{"formula": "KO11V6", "sg": "P21, No. 4", "xc": "r2SCAN+U", "saturation magnetisation μ_0M_s [T]": 0.55}
{"formula": "Cu2NbNi9", "sg": "P4/mmm, No. 123", "xc": "DFT-r2SCAN", "saturation magnetisation μ_0M_s [T]": 0.29, "degree of spin polarisation at the Fermi energy [%]": -54}
{"formula": "CuMg30O32Zn", "sg": "P4/mmm, No. 123", "xc": "DFT-r2SCAN", "saturation magnetisation μ_0M_s [T]": 0.020}
{"formula": "Br5CeCs2", "sg": "Pnma, No. 62", "xc": "r2SCAN+U", "saturation magnetisation μ_0M_s [T]": 0.037}
{"formula": "La4P2Te", "sg": "R-3m, No. 166", "xc": "r2SCAN+rVV10", "saturation magnetisation μ_0M_s [T]": 0.12, "degree of spin polarisation at the Fermi energy [%]": -18}
{"formula": "BaCa4Mg2", "sg": "Cmmm", "xc": "DFT-r2SCAN", "saturation magnetisation μ_0M_s [T]": 0.034, "degree of spin polarisation at the Fermi energy [%]": 7}
{"formula": "La4RhCu3", "sg": "Pmm2", "xc": "DFT-r2SCAN", "saturation magnetisation μ_0M_s [T]": 0.026, "degree of spin polarisation at the Fermi energy [%]": -5}
{"formula": "ClK4NpO10S2", "sg": "P2/c, No. 13", "xc": "DFT-r2SCAN", "saturation magnetisation μ_0M_s [T]": 0.073}
{"formula": "Ba2Eu2BiSbO", "sg": "I4mm", "xc": "r2SCAN+rVV10", "saturation magnetisation μ_0M_s [T]": 0.73, "degree of spin polarisation at the Fermi energy [%]": 68}
{"formula": "Fe2CoAuN", "sg": "P4/mmm", "xc": "DFT-r2SCAN", "saturation magnetisation μ_0M_s [T]": 1.45, "degree of spin polarisation at the Fermi energy [%]": -80}
{"formula": "Ir9NiRh2", "sg": "P4/mmm, No. 123", "xc": "DFT-r2SCAN", "saturation magnetisation μ_0M_s [T]": 0.14, "degree of spin polarisation at the Fermi energy [%]": 13}
{"formula": "Eu3P4Pd2", "sg": "C2/m, No. 12", "xc": "DFT-r2SCAN", "saturation magnetisation μ_0M_s [T]": 1.29, "degree of spin polarisation at the Fermi energy [%]": 83}
{"formula": "PdTa2Ti5", "sg": "Fmm2, No. 42", "xc": "DFT-r2SCAN", "saturation magnetisation μ_0M_s [T]": 0.016, "degree of spin polarisation at the Fermi energy [%]": 5}
{"formula": "FeMg3O8Si2", "sg": "P21/c, No. 14", "xc": "r2SCAN+U", "saturation magnetisation μ_0M_s [T]": 0.32}
{"formula": "BeMnO5Pa", "sg": "C2/c, No. 15", "xc": "r2SCAN+U", "saturation magnetisation μ_0M_s [T]": 0.53}
{"formula": "CoFe4Ge2", "sg": "R-3m, No. 166", "xc": "DFT-r2SCAN", "saturation magnetisation μ_0M_s [T]": 1.52, "degree of spin polarisation at the Fermi energy [%]": -32}
{"formula": "NiH3IO6·6H2O", "sg": "Pc, No. 7", "xc": "r2SCAN+rVV10", "saturation magnetisation μ_0M_s [T]": 0.10}
{"formula": "AgF8Sr2Zn", "sg": "P-1, No. 2", "xc": "DFT-r2SCAN", "saturation magnetisation μ_0M_s [T]": 0.065}
{"formula": "Br6PuTl3", "sg": "P21/c, No. 14", "xc": "r2SCAN+U", "saturation magnetisation μ_0M_s [T]": 0.16}
{"formula": "Mn4S8Zn", "sg": "R-3m, No. 166", "xc": "DFT-r2SCAN", "saturation magnetisation μ_0M_s [T]": 0.20, "degree of spin polarisation at the Fermi energy [%]": 31}
{"formula": "Co2CuNi", "sg": "R-3m, No. 166", "xc": "DFT-r2SCAN", "saturation magnetisation μ_0M_s [T]": 1.16, "degree of spin polarisation at the Fermi energy [%]": -68}
{"formula": "Br8KRbV2", "sg": "R-3, No. 148", "xc": "r2SCAN+U+rVV10", "saturation magnetisation μ_0M_s [T]": 0.11}
{"formula": "Tl3Zn2CrF9", "sg": "C2/m", "xc": "r2SCAN+U", "saturation magnetisation μ_0M_s [T]": 0.22}
{"formula": "AuIn3La2", "sg": "Pmm2, No. 25", "xc": "DFT-r2SCAN", "saturation magnetisation μ_0M_s [T]": 0.029, "degree of spin polarisation at the Fermi energy [%]": -6}